DFT results

Compound & Symmetry & Method & Result \\
\hline
cubic CaZrO3 & - & r2SCAN+D4 & conventional cell volume 69.20 Å³; number of formula units Z 1 \\
Na2NiO2 & Immm, No. 71 & DFT-r2SCAN & conventional cell volume (10 atoms) 121.3 Å³ \\
Pd2Au3Ag & C2/m, No. 12 & DFT-PBEsol & volume of the unit cell (12 atoms) 192.5 Å³ \\
kesterite-type Cu2ZnSnS4 & - & DFT-PBEsol & cell volume 310.6 Å³; number of atoms in the cell 16 \\
CsRu(PO4)2 & P-3c1, No. 165 & DFT-r2SCAN & volume of the conventional unit cell (24 atoms) 373.0 Å³ \\
delafossite CuCoO2 & R-3m & DFT-PBEsol & unit cell volume (hexagonal axes, 12 atoms) 115.9 Å³ \\
ZnIn2Se4 & I-4 & PET-OMAD-S (machine-learned potential) & unit cell volume (14 atoms) 370.3 Å³ \\
NbP & I41md & AM05 & volume of the unit cell (8 atoms) 123.5 Å³; volume per atom 15.44 Å³ \\